Calculated properties

BiCuHfS<sub>4</sub> (bismuth copper hafnium sulfide) [Imma, #74]; DFT-r2SCAN; m<sub>e</sub>*[010]: 0.32 m_e; m<sub>e</sub>* along a: 0.40 m_e; conduction-band effective mass along c: 0.69 m_e
BaNa<sub>2</sub>O<sub>6</sub>Si<sub>2</sub> [P2<sub>1</sub>, #4]; DFT-r2SCAN; CB effective mass m<sub>e</sub>* at 21° from the a* direction: 0.46 m_e; m<sub>e</sub>*[010]: 0.47 m_e; effective electron mass at 5° to the [10−1] direction: 0.48 m_e
CdHg<sub>2</sub>STe<sub>2</sub> [Cmc2<sub>1</sub>, #36]; r2SCAN+rVV10; m<sub>e</sub>* along a: 0.032 m_e; m<sub>e</sub>*[010]: 0.037 m_e; conduction-band effective mass along c: 0.043 m_e
C<sub>10</sub>H<sub>18</sub>N<sub>2</sub>O<sub>8</sub>Zn [P2<sub>1</sub>/c, #14]; r2SCAN+rVV10; m<sub>e</sub>*[010]: 15 m_e; conduction-band effective mass along c: 31 m_e
Ag<sub>2</sub>NbV<sub>2</sub>S<sub>6</sub> (silver niobium vanadium sulfide) [P-1, #2]; DFT-r2SCAN; effective electron mass at 20° to the [110] direction: 1.9 m_e; effective electron mass at 25° to the [1−10] direction: 2.3 m_e; effective electron mass at 12° to the [1−1−1] direction: 4.2 m_e
La<sub>3</sub>FeGaS<sub>7</sub> (lanthanum iron gallium sulfide) [P6<sub>3</sub>, #173]; DFT-r2SCAN; conduction-band effective mass along c: 2.4 m_e
MgCl<sub>2</sub>·H<sub>2</sub>O [Pnma, #62]; r2SCAN+rVV10; m<sub>e</sub>* along a: 0.38 m_e; conduction-band effective mass along c: 0.41 m_e; m<sub>e</sub>*[010]: 0.41 m_e
CaO<sub>4</sub>S [I4<sub>1</sub>/a, #88]; DFT-r2SCAN; effective mass of electrons in the (001) plane: 1.3 m_e; conduction-band effective mass along c: 1.6 m_e
Na<sub>2</sub>S<sub>3</sub>SeTa<sub>2</sub> [P3m1, #156]; DFT-r2SCAN; effective mass of electrons in the (001) plane: 0.71 m_e; conduction-band effective mass along c: 0.38 m_e
C32H32N2O4S4 [P-1]; r2SCAN+rVV10; conduction-band effective mass at 18° to the b direction: 1.5 m_e; CB effective mass m<sub>e</sub>* at 19° from the a* direction: 4.3 m_e
Li<sub>2</sub>O<sub>4</sub>SiSr [P3<sub>1</sub>21, #152]; DFT-r2SCAN; effective mass of electrons in the (001) plane: 0.67 m_e; conduction-band effective mass along c: 0.68 m_e
BN<sub>2</sub>Pm [R-3c, #167]; DFT-r2SCAN; effective mass of electrons in the (001) plane: 0.77 m_e; conduction-band effective mass along c: 0.55 m_e
Ba<sub>2</sub>BrN [R-3m, #166]; r2SCAN+rVV10; effective mass of electrons in the (001) plane: 0.53 m_e; conduction-band effective mass along c: 0.66 m_e
KO<sub>6</sub>TeV [P-31c, #163]; DFT-r2SCAN; effective mass of electrons in the (001) plane: 0.79 m_e
Cs<sub>2</sub>CdPdF<sub>6</sub> (cesium cadmium palladium fluoride) [I4/mmm, #139]; DFT-r2SCAN; effective mass of electrons in the (001) plane: 2.1 m_e; conduction-band effective mass along c: 22 m_e
AgNpBr<sub>5</sub> (silver neptunium bromide) [C2/c, #15]; r2SCAN+rVV10; effective electron mass at 8° to the [101] direction: 9.2 m_e; m<sub>e</sub>*[010]: 28 m_e; effective electron mass at 6° to the [10−1] direction: 41 m_e